Calculated properties

DFT (r2SCAN) predicts that YCo₂GaC (#63) has a calculated density of 7.01 g/cc, a cohesive energy (E_coh) of 5.15 eV per atom and a density of states at the Fermi level of 0.53 per eV per atom.
r²SCAN+U predicts that copper(II) metavanadate (#2) has a calculated density of 3.93 g/cc and a formation energy ΔE_cp relative to the most competing phases of -6 meV/atom.
DFT (r2SCAN) gives Sr₇Ru₆O₂₁ (#146) a calculated density of 6.11 g/cc.
DFT (r2SCAN) predicts that SrPrAl₃O₇ (#35) has a calculated density of 4.34 g/cc and a formation energy ΔE_cp relative to the most competing phases of 4 meV/atom.
r²SCAN+rVV10 predicts that MnHfBr₆ (#163) has a calculated density of 5.01 g/cc, a formation energy ΔE_cp relative to the most competing phases of -14 meV/atom and a cohesive energy (E_coh) of 3.83 eV per atom.
r²SCAN+U gives tungsten(IV) oxide (#136) a calculated density of 10.23 g/cc and a density of states at the Fermi level of 0.052 per eV per atom. As measured, WO2 (monoclinic, P21/c) has a density of 10.82 g/cm³ (X-ray density).
DFT (r2SCAN) predicts that Mg2InBi2 (P-3m1) has a calculated density of 6.42 g/cc, a formation energy ΔE_cp relative to the most competing phases of 77 meV/atom, a cohesive energy (E_coh) of 2.24 eV per atom and a density of states at the Fermi level of 0.35 per eV per atom.
r²SCAN+rVV10 gives amorphous Zr₀.₆₉Si₀.₃₁O₂ (remark: a learned potential made the glass) a mass density (ρ) of 4.539 g/cc, a Young's modulus of 109.538 GPa, an average coordination number of the cations of 5.665, an average bond distance of 2.020 Å and a formation energy relative to the pure elements of -3.417 eV per atom.